We ran r²SCAN+rVV10 on ZrCl3 (C2/m) (evaluated at temperature T = 300 K) and found that its median mean free path of heat-carrying phonons is 23 nm, its median speed of heat-carrying phonons is 2.1 km/s and its median relaxation time of heat-carrying phonons is 9.5 ps. When MgSn(PO4)2 (C2/m) (at 600 K) is calculated with r2SCAN, the median mean free path of heat-carrying phonons is 11 nm, the median speed of heat-carrying phonons is 3.5 km/s and the median relaxation time of heat-carrying phonons is 3.5 ps. We ran r2SCAN on BaAu2P4 (Fddd) (evaluated at temperature T = 300 K) and found that its median mean free path of heat-carrying phonons is 9.7 nm, its median speed of heat-carrying phonons is 1.7 km/s and its median relaxation time of heat-carrying phonons is 4.8 ps. When CsGdMo2O8 (P2/c) (evaluated at temperature T = 600 K) is calculated with r2SCAN, the median mean free path of heat-carrying phonons is 0.93 nm, the median speed of heat-carrying phonons is 1.6 km/s and the median relaxation time of heat-carrying phonons is 0.60 ps. We ran r²SCAN+U on MnHfF6 (R-3) (evaluated at temperature T = 300 K) and found that its median mean free path of heat-carrying phonons is 4.4 nm, its median speed of heat-carrying phonons is 2.1 km/s and its median relaxation time of heat-carrying phonons is 1.9 ps. When MnP2S6 (C2) (evaluated at temperature T = 600 K) is calculated with r²SCAN+rVV10, the median mean free path of heat-carrying phonons is 34 nm, the median speed of heat-carrying phonons is 3.1 km/s and the median relaxation time of heat-carrying phonons is 9.4 ps. We ran r²SCAN+U on ZnNi2O4 (I41/a) (evaluated at temperature T = 600 K) and found that its median mean free path of heat-carrying phonons is 42 nm, its median speed of heat-carrying phonons is 3.6 km/s and its median relaxation time of heat-carrying phonons is 9.7 ps. We ran r²SCAN+rVV10 on K3CuS2 (R-3c) (at 300 K) and found that its median mean free path of heat-carrying phonons is 27 nm, its median speed of heat-carrying phonons is 2.0 km/s and its median relaxation time of heat-carrying phonons is 11 ps. When ScIn2VO6 (R3) (evaluated at temperature T = 600 K) is calculated with r²SCAN+U, the median mean free path of heat-carrying phonons is 17 nm, the median speed of heat-carrying phonons is 3.3 km/s and the median relaxation time of heat-carrying phonons is 4.4 ps. When AgInSiSe4 (I-4) (evaluated at temperature T = 300 K) is calculated with r²SCAN+rVV10, the median mean free path of heat-carrying phonons is 72 nm, the median speed of heat-carrying phonons is 1.8 km/s and the median relaxation time of heat-carrying phonons is 38 ps. When Y3(SeO3)4F (P63) (evaluated at temperature T = 300 K) is calculated with r2SCAN, the median mean free path of heat-carrying phonons is 16 nm, the median speed of heat-carrying phonons is 2.1 km/s and the median relaxation time of heat-carrying phonons is 5.5 ps. We ran r2SCAN on double perovskite Ba2ScSbO6 (evaluated at temperature T = 300 K) and found that its median mean free path of heat-carrying phonons is 64 nm, its median speed of heat-carrying phonons is 3.3 km/s and its median relaxation time of heat-carrying phonons is 15 ps.